* Ag2SeBr5 (space group Cmcm): r2SCAN+rVV10 Ag-site V_zz -5.13 ×10²¹ V/m², (V_xx − V_yy)/V_zz at the Ag site 0.33, Se-site V_zz -47.4 ×10²¹ V/m², (V_xx − V_yy)/V_zz at the Se site 0.02
* Ba3P6Si4 (space group P2_1/m), O-on-P substitution, Wyckoff 4f, x = 0.29, y = 0.0, z = 0.18, most favourable chemical potentials for this defect: r2SCAN with HSE06 band edges defect formation energy E^f for a mid-gap Fermi level 0.90 eV
* Ir7Sc4Sn6 (space group Im-3m): r2SCAN mean atomic volume 18.3 A^3/atom
* AsFeNi6 (space group P4/mmm): r2SCAN 4p orbital population per As atom (occupied states) 3.8, centre of gravity of the occupied As 4p states with respect to the Fermi energy -5.71 eV
* CsCeF6 (space group P42/m): r2SCAN m* of holes parallel to the (001) plane 5.0 m_e, c-axis hole mass m_h,c 15 m_e
* AgBr3CsTl (space group P2_1/m): r2SCAN+rVV10 Ag-site V_zz -2.60 ×10²¹ V/m², (V_xx − V_yy)/V_zz at the Ag site 0.10
* a-HfO2–Nb2O5 (90.1 mol% HfO2, 9.9 mol% Nb2O5): r2SCAN+rVV10 (remark: a learned potential made the glass) density ρ 8.449 g/cm³, E 139.046 GPa, average cation coordination number 6.354, mean nearest-neighbour bond distance 2.089 Å, per-atom formation energy -3.549 eV/atom
* Cu2GeHgS2Te2 (space group Fmm2), ε_biax = -0.8% in the (010) plane: HSE06 (remark: doubtful) calculated bandgap energy 0.61 eV
* Ca3In2Y (space group Pmc2_1): r2SCAN mean atomic volume 30.9 A^3/atom
* B6Co21Zr2 (space group Fm-3m): r2SCAN density ρ 8.42 g/cm³, E_hull (compound itself excluded from the hull) 55 meV/atom, crystal binding energy relative to isolated atoms 5.30 eV/atom, density of states at the Fermi energy 0.97 per eV per atom
* ordered Cd0.6Zn0.4Te (space group R3m), uniaxial [11-20] strain of +3%: HSE06 mean atomic volume 33.1 A^3/atom
* Ag3Mg13 (space group P-6m2): r2SCAN unscreened Drude plasma energy 6.17 eV, lowest principal unscreened plasma frequency 6.10 eV, first (lowest) plasmon energy 10.73 eV, quasi-static Q_LSPR (−ε_1/ε_2) at 633 nm 1.5, solar-weighted absorptance of an optically thick sample 17 %, daylight transmittance of a 10 nm film 18 %
* ordered Cs0.5K0.5BeBr3 (space group Cm): PBEsol highest Γ-point phonon frequency of the simulation cell 542.8 cm-1, E_mix (ref. CsBeBr3 and KBeBr3, both Cmc21) 1.604 meV/atom, hole effective mass (harmonic mean over directions) 1.868 m_e
* MgPd2Sb (space group Fm-3m): r2SCAN bulk modulus B 119 GPa
* Ag4Br5Na (space group I4/mmm), ε_biax = +0.8% in the (001) plane: vdW-DF-C09 energy difference ΔE with respect to the unstrained lattice 0.833 meV/atom, average in-plane normal stress (+ tensile, − compressive) 0.670 GPa
* KTP-type KO5PV: r2SCAN+U average K Bader charge 0.89 e, average V Bader charge 2.25 e, average P Bader charge 3.88 e, average O Bader charge -1.40 e
* Cs2F3O8Rb3Sr2Ta2 (space group P-1): r2SCAN density ρ 4.24 g/cm³, E_hull (compound itself excluded from the hull) 30 meV/atom, crystal binding energy relative to isolated atoms 5.35 eV/atom
* CaPd2Al2 (space group I4/mmm): r2SCAN L* (CIELAB colour) 88, a* (CIELAB colour) -1, CIE 1976 b* coordinate 10, CIELAB chroma 10
* BC2La3O(100) (space group Cmcm): r2SCAN surface energy 0.83 J m-2
* Nb4Se10W (space group R3m): r2SCAN+rVV10 net magnetic moment μ 0.23 μB per atom
* Au2Ca5Ge2 (space group Cmce): r2SCAN average Ca Bader charge 1.36 e, average Au Bader charge -1.59 e, average Ge Bader charge -1.81 e
* K6Sb3Tl2 (space group C2/c): r2SCAN+rVV10 electron DOS mass m_de 2.8 m_e, conduction band effective density of states N_c at 300 K 1.2e+20 cm⁻³, energy offset of the second conduction band from the first 0.00 eV, valence-band hole effective mass 1.3 m_e, density of states effective mass of holes 2.3 m_e, effective density of states in the valence band at 300 K 8.9e+19 cm⁻³
* CaNSr (space group P2_1/m): r2SCAN+rVV10 absolute value of the nuclear quadrupole coupling constant of calcium 1.52 MHz, highest NQR transition frequency for Ca 0.307 MHz, N-site V_zz 1.13 ×10²¹ V/m², (V_xx − V_yy)/V_zz at the N site 0.06, absolute value of the nuclear quadrupole coupling constant of nitrogen 0.559 MHz, highest NQR transition frequency for N 0.427 MHz
* Ca5N6Ti2 (space group P-1): r2SCAN energy separation between the two highest valence bands 0.04 eV
* NpO6ScZr (space group P4_2nm): r2SCAN absolute local spin moment on Np including SOC 1.70 μB, total m_s (with SOC) 1.88 μB per formula unit
* Be2SnSiAs4 (space group I-4): r2SCAN with spin–orbit coupling split-off energy Δ_so 0.31 eV, valence-band spin splitting 0.00 meV, α (VB spin splitting) 0.06 eV Å, conduction band spin-splitting energy 0.00 meV, spin-splitting parameter α of the conduction band 0.09 eV Å
* CrCu2S4 (space group P-42m): r2SCAN+rVV10 formation enthalpy -0.49 eV/atom
* Al3O8Pb2Sm (space group Pn-3m): r2SCAN with HSE06 band edges E_C − E_F at the n-type dopability limit 0.92 eV
* MnFeCo2 (space group Fm-3m): r2SCAN formation enthalpy -0.20 eV/atom
* As4Ca2Ir3Rh (space group P-4m2): r2SCAN DOS at E_F with SOC 0.41 per eV per atom
* Ac2InO6Sc (space group P2_1/c): r2SCAN shifted to the HSE06 gap refractive index at 589 nm normal to the ab plane 2.06, refractive index along the b axis at 589 nm 2.07, refractive index for 589 nm light polarised parallel to the a-axis 2.08
* B2Ba4N4O (space group Cmce), C-on-N substitution, growth conditions most conducive to defect formation: r2SCAN with HSE06 band edges formation energy E_f of the defect with charge 0 for a Fermi level at the top of the valence band 1.67 eV, formation energy E_f of the defect with charge -1 for a Fermi level at the top of the valence band 3.37 eV